DFT results

Within PET-OMat-S+D3(BJ) (machine-learned potential), orthorhombic Rb2CuTaSe4 [Fddd, no. 70] is found to have a cell volume V of 1910 Å³ and a number of formula units Z of 8.

orthorhombic BaZnTe2O7 [Ama2, no. 40] was studied in SevenNet-l3i5 (machine-learned potential), where its cell volume V equals 655.5 Å³ and its number of atoms in the cell equals 44.

PbBi2S4 [Pnma] was studied in r²SCAN+rVV10, where its cell volume V equals 697.5 Å³ and its number of formula units Z equals 4.

tetragonal BeHg4Te5 [I-4, no. 82] was studied in PET-OMat-S (machine-learned potential), where its cell volume V equals 668.6 Å³, its number of atoms in the cell equals 20 and its volume per atom equals 33.43 Å³.

Within r²SCAN+rVV10, Y3Ag3Sn2Se8 [R-3m] is found to have a cell volume V (hexagonal axes, Z = 3) of 1178 Å³ and a volume per atom of 24.54 Å³.

Within PBEsol, LaPtGa [P-62m] is found to have a cell volume V (9 atoms) of 188.6 Å³.

Within r2SCAN, spinel mercury chromium sulfide is found to have a cell volume V of 1092 Å³, a number of formula units Z of 8 and a volume per atom of 19.50 Å³.

Within r²SCAN+rVV10, tetragonal AgCu9Be5Si5Te20 [I-4, no. 82] is found to have a cell volume V (80 atoms) of 1998 Å³.

Within r2SCAN, monoclinic CaNiAu5As3 [P21/c, no. 14] is found to have a cell volume V (Z = 8) of 1513 Å³ and a volume per atom of 18.91 Å³.

Ge4Si3C [Pm] was studied in GFN1-xTB (tight binding) (remark: doubtful: it relaxed to a cell whose proportions differ from the given one's by over 8%), where its cell volume V equals 163.8 Å³, its number of formula units Z equals 1 and its volume per atom equals 20.48 Å³.

Within HSE06, cubic KPdCrF6 [F-43m, no. 216] is found to have a cell volume V of 542.2 Å³ and a number of formula units Z of 4.

NaCo4S5 [P-6m2] was studied in r2SCAN, where its cell volume V (10 atoms) equals 160.4 Å³ and its volume per atom equals 16.04 Å³.

tetragonal ordered Cd0.75Zn0.25S [I-42m, no. 121] was studied in HSE06, where its cell volume V (16 atoms) equals 383.6 Å³ and its volume per atom equals 23.97 Å³.

Within PBE, trigonal Ga5AlAs6 [P3m1, no. 156] is found to have a cell volume V of 284.6 Å³ and a number of formula units Z of 1.

Within WC, tetragonal AgCo3Al4 [P4/mmm, no. 123] is found to have a cell volume V (8 atoms) of 100.4 Å³ and a volume per atom of 12.54 Å³.

Within r2SCAN, orthorhombic RuCo2GeSi2 [Amm2, no. 38] is found to have a cell volume V of 141.3 Å³ and a number of atoms in the cell of 12.